Simulation summary

* Rb2Pd2NpSe4 (space group C2/m): r2SCAN+rVV10 formation energy -1.13 eV per atom
* CuMn2V3(PO4)6 (space group P1): r2SCAN+U formation energy -2.36 eV per atom
* Zn3(HPO4)(SeO3)2·H2O (space group P-1): r2SCAN nearest neighbours (H–O) 0.97 Å, nearest neighbours (P–O) 1.53 Å, nearest neighbours (Se–O) 1.70 Å, nearest neighbours (Zn–O) 1.98 Å
* Cu2 In1 La8 (space group C2/m): r2SCAN electrons per atom (filled shells, In 5s) 1.2, band centre from the Fermi level (filled shells, In 5s) -5.28 eV, electrons per atom (filled shells, In 5p) 2.1, band centre from the Fermi level (filled shells, In 5p) -1.28 eV